* MnTiO3 (space group Pnma): r2SCAN+U ΔHf -2.79 eV per atom; vs experimental value: MnTiO3 (R-3): formation enthalpy -2.8161 eV/atom (298 K)
* ZrTi2Pt (space group P42/mmc): r2SCAN+rVV10 ΔHf -0.60 eV per atom